DFT results

* Dy₆Co₂Ga in Immm: r²SCAN largest local spin moment inside an atomic sphere, neglecting 4f moments 0.82 μ_B
* BaZnTe₂O₇ in Ama2: HSE longest Ba bond length in the first coordination shell 3.039 angstrom
* AgBi(SeO₄)₂ in I-4: r²SCAN mean atomic volume 13 Å3/atom
* TiCo₂Al₃ in P4/mmm: r²SCAN 3d-projected local density of states at the Fermi level per eV per titanium atom 1.18, 3d-projected local density of states at the Fermi level per eV per cobalt atom 0.43, 3p-projected local density of states at the Fermi level per eV per aluminum atom 0.15